r2SCANh predicts that Pt35PbS36 (#25) has a calculated band gap of 1.0 eV. DFT-HSE06 gives Cd3BeO4 (Pmn21) a calculated band gap of 1.8 eV. DFT-r2SCAN predicts that AuPd2Sc5 (#140) has a calculated band gap of 0.0 eV. DFT-HSE06 predicts that MgAlO4B (#62) has a calculated band gap of 6.5 eV. DD-RSH-CAM gives ferroelectric orthorhombic HfO2 a calculated band gap of 7.1 eV. Experimentally, HfO2 (phase not stated) has a band gap of 5.8 eV (approximate). DFT-HSE06 predicts that Zn2HgCdTe4 (#8) (+2% uniaxial strain parallel to [100]) has a calculated band gap of 1.2 eV. DFT-HSE06 gives Rh2Zr (#194) a calculated band gap of 0.0 eV. DFT-HSE06 predicts that BaSb2O(BO3)2 (P63/m) has a calculated band gap of 3.8 eV.